[r2SCAN+U+rVV10] triclinic C10H24CoN2O16S2 [P-1]: energy above the hull (EAH) = 120 meV/atom, mass per unit volume = 1.91 g cm⁻³